| Crystal | Symmetry | Case | lab value | Functional | Result |
|---|---|---|---|---|---|
| ordered Mg0.75Zn0.25Te | P-43m | - | - | HSE06 | lowest zone-center optical phonon frequency (negative if imaginary) 57.58 cm^-1 |
| SnPtS4 | P2/m | - | - | PET-OMAD-S (machine-learned potential) | lowest zone-center optical phonon frequency (negative if imaginary) 46.85 cm^-1 |
| Hf6NiSb2 | P-62m | - | - | PBEsol | lowest zone-center optical phonon frequency (negative if imaginary) 85.47 cm^-1 |
| TaCr2Co5 | Cmmm | - | - | SevenNet-0 (machine-learned potential) | lowest zone-center optical phonon frequency (negative if imaginary) 78.49 cm^-1 |
| PtCo2 | Cmcm | - | - | PET-OMat-S (machine-learned potential) | lowest zone-center optical phonon frequency (negative if imaginary) 89.06 cm^-1 |
| Cs2Li2ZrSe4 | C222 | - | - | SevenNet-0+D3(BJ) (machine-learned potential) | lowest zone-center optical phonon frequency (negative if imaginary) 34.31 cm^-1 |
| rock salt aluminium nitride | - | -2.4% (001) biaxial strain | unstrained AlN (P63mc): electronic permittivity 4.6, refractive index 2.19 (at 589 nm) | AM05 | lowest zone-center optical phonon frequency (negative if imaginary) 373.8 cm^-1; mean clamped-ion dielectric constant 5.067; isotropically averaged refractive index n(λ → ∞) 2.251; optical birefringence (extraordinary minus ordinary) 0.048 |
| NbVMo2 | Fm-3m | - | - | HSE06 | lowest zone-center optical phonon frequency (negative if imaginary) 210.8 cm^-1 |
| ordered AgAlS0.5Te0.5Se | C2 | -1% (001) biaxial strain | - | r²SCAN | lowest zone-center optical phonon frequency (negative if imaginary) 29.65 cm^-1; mean clamped-ion dielectric constant 6.311; isotropically averaged refractive index n(λ → ∞) 2.512 |
| SrZnO2 | P3121 | - | - | PBEsol | lowest zone-center optical phonon frequency (negative if imaginary) 39.10 cm^-1; mean clamped-ion dielectric constant 4.007; isotropically averaged refractive index n(λ → ∞) 2.002; optical birefringence (extraordinary minus ordinary) 0.007 |
| ordered In0.75Al0.25P | R3m | at the lattice parameters of In3AlAs4 | - | HSE06 | lowest zone-center optical phonon frequency (negative if imaginary) 50.86 cm^-1 |
| orthorhombic tridymite (SiO2) | C2221 | at 1.5 GPa | - | PBEsol | lowest zone-center optical phonon frequency (negative if imaginary) 54.59 cm^-1 |
| Y4TiN5 | I4/m | - | - | PET-MAD-S 1.6 (machine-learned potential) | lowest zone-center optical phonon frequency (negative if imaginary) -241.0 cm^-1 |
| Y2SiMoO8 | I-4 | - | - | PBEsol | lowest zone-center optical phonon frequency (negative if imaginary) 85.73 cm^-1; mean clamped-ion dielectric constant 4.758; isotropically averaged refractive index n(λ → ∞) 2.181; optical birefringence (extraordinary minus ordinary) -0.095 |
| Cd3Se2Te | Pmm2 | - | - | PBEsol | lowest zone-center optical phonon frequency (negative if imaginary) 26.90 cm^-1; direction-averaged lattice contribution to the thermal conductivity at 300 K 3.958 W m⁻¹ K⁻¹; isotropic average of the lattice thermal conductivity tensor at 300 K in the absence of isotopic disorder 3.995 W m⁻¹ K⁻¹ |
| KY2FeO6 | R-3 | - | - | CHGNet 0.3.0+D3(BJ) (machine-learned potential) | lowest zone-center optical phonon frequency (negative if imaginary) 85.31 cm^-1 |
| B5N3P2 | Imm2 | - | - | PET-MAD-S 1.6 (machine-learned potential) | lowest zone-center optical phonon frequency (negative if imaginary) 281.4 cm^-1 |
| InAlN2 | R-3m | - | - | r²SCAN | lowest zone-center optical phonon frequency (negative if imaginary) 190.2 cm^-1; direction-averaged lattice contribution to the thermal conductivity at 300 K 13.60 W m⁻¹ K⁻¹; basal-plane (⊥ c) lattice thermal conductivity at T = 300 K 13.11 W m⁻¹ K⁻¹; κL along the c axis at 300 K 14.60 W m⁻¹ K⁻¹; isotropic average of the lattice thermal conductivity tensor at 300 K in the absence of isotopic disorder 13.62 W m⁻¹ K⁻¹ |
| alpha-NSe | - | pressure: 1 GPa | - | r²SCAN+D3(BJ) | lowest zone-center optical phonon frequency (negative if imaginary) 39.35 cm^-1 |
| TaAlCu4 | F-43m | - | - | HSE06 | lowest zone-center optical phonon frequency (negative if imaginary) 62.71 cm^-1 |
| AgIn2NiBiSb | C2 | at 8 GPa | - | PBEsol | lowest zone-center optical phonon frequency (negative if imaginary) 47.33 cm^-1 |